Within DFT (r2SCAN), rhombohedral calcium bismuth oxide CaBiO3 in R3 (at p = 15 GPa) is found to have a softest optical mode frequency at q = 0 (negative if unstable) of 120.3 cm^-1, a mean high-frequency relative permittivity of 4.773, a zero-frequency electronic refractive index (directional average) of 2.185 and a ne − no of -0.021.
CaAlGa2 in Cmcm was studied in SevenNet-0 (machine-learned potential), where its softest optical mode frequency at q = 0 (negative if unstable) equals 61.58 cm^-1.
Within DFT (r2SCAN), trigonal silver indium gallium fluoride AgIn2GaF6 in P-3m1 is found to have a softest optical mode frequency at q = 0 (negative if unstable) of -28.86 cm^-1, a mean high-frequency relative permittivity of 3.189, a zero-frequency electronic refractive index (directional average) of 1.786 and a ne − no of -0.062.
Ti2VSi2 in P4/mbm (-0.5% uniaxial strain along [110]) was studied in hybrid DFT (HSE06), where its softest optical mode frequency at q = 0 (negative if unstable) equals 148.5 cm^-1.